Simulation summary

r²SCAN+SOC run on UNi₄Zn (#216) finished: cell volume (24 atoms) = 313.8 Å³
vdW-DF2 run on LuHfSbO₆ (#149) finished: unit cell volume = 123.8 Å³, number of atoms in the cell = 9, volume per atom = 13.76 Å³
SCAN+rVV10 run on AsOCl (#129) finished: cell volume (Z = 2) = 93.89 Å³
GGA-PBEsol run on VSi3 (I4/mmm) finished: cell volume V (8 atoms) = 101.7 Å³